DFT results

r2SCAN+U predicts that MnCs3O3 [P-1, triclinic] has an rms atomic displacement of cesium per Cartesian direction at 0 K of 0.047 Å, an rms atomic displacement of manganese per Cartesian direction at 0 K of 0.045 Å and an rms atomic displacement of oxygen per Cartesian direction at 0 K of 0.071 Å.

DFT (r2SCAN) predicts that ScNb3P6O24 [R3, rhombohedral] has an rms atomic displacement of scandium per Cartesian direction at 0 K of 0.041 Å, an rms atomic displacement of niobium per Cartesian direction at 0 K of 0.032 Å, an rms atomic displacement of phosphorus per Cartesian direction at 0 K of 0.040 Å and an rms atomic displacement of oxygen per Cartesian direction at 0 K of 0.062 Å.

DFT (r2SCAN) predicts that orthorhombic Pt3Si has an rms atomic displacement of platinum per Cartesian direction at 0 K of 0.032 Å and an rms atomic displacement of silicon per Cartesian direction at 0 K of 0.048 Å.

DFT (r2SCAN) predicts that β-MgSO4 has an rms atomic displacement of magnesium per Cartesian direction at 0 K of 0.053 Å, an rms atomic displacement of sulfur per Cartesian direction at 0 K of 0.041 Å and an rms atomic displacement of oxygen per Cartesian direction at 0 K of 0.059 Å.

DFT (r2SCAN) gives In2BaF8 [C2/m, monoclinic] an rms atomic displacement of barium per Cartesian direction at 0 K of 0.036 Å, an rms atomic displacement of indium per Cartesian direction at 0 K of 0.033 Å and an rms atomic displacement of fluorine per Cartesian direction at 0 K of 0.061 Å.

r2SCAN+U predicts that MnPtAsO6 [C2/c] has an rms atomic displacement of manganese per Cartesian direction at 0 K of 0.039 Å, an rms atomic displacement of platinum per Cartesian direction at 0 K of 0.025 Å, an rms atomic displacement of arsenic per Cartesian direction at 0 K of 0.032 Å and an rms atomic displacement of oxygen per Cartesian direction at 0 K of 0.051 Å.

DFT (r2SCAN) gives W3Mo [Fm-3m] an rms atomic displacement of tungsten per Cartesian direction at 0 K of 0.025 Å and an rms atomic displacement of molybdenum per Cartesian direction at 0 K of 0.029 Å.

r2SCAN+rVV10 gives Sr4P2Se [Fd-3m, cubic] an rms atomic displacement of strontium per Cartesian direction at 0 K of 0.047 Å, an rms atomic displacement of phosphorus per Cartesian direction at 0 K of 0.057 Å and an rms atomic displacement of selenium per Cartesian direction at 0 K of 0.051 Å.

DFT (r2SCAN) predicts that WPb2O5 [C2/m, monoclinic] has an rms atomic displacement of lead per Cartesian direction at 0 K of 0.037 Å, an rms atomic displacement of tungsten per Cartesian direction at 0 K of 0.035 Å and an rms atomic displacement of oxygen per Cartesian direction at 0 K of 0.071 Å.

DFT (r2SCAN) predicts that orthorhombic MgSiN2 has an rms atomic displacement of magnesium per Cartesian direction at 0 K of 0.049 Å, an rms atomic displacement of silicon per Cartesian direction at 0 K of 0.038 Å and an rms atomic displacement of nitrogen per Cartesian direction at 0 K of 0.049 Å.

DFT (r2SCAN) predicts that TiP2 [Pnma, orthorhombic] has an rms atomic displacement of titanium per Cartesian direction at 0 K of 0.038 Å and an rms atomic displacement of phosphorus per Cartesian direction at 0 K of 0.046 Å.

DFT (r2SCAN) predicts that Cr2BaK2O8 [R-3m, rhombohedral] has an rms atomic displacement of potassium per Cartesian direction at 0 K of 0.061 Å, an rms atomic displacement of barium per Cartesian direction at 0 K of 0.050 Å, an rms atomic displacement of chromium per Cartesian direction at 0 K of 0.043 Å and an rms atomic displacement of oxygen per Cartesian direction at 0 K of 0.072 Å.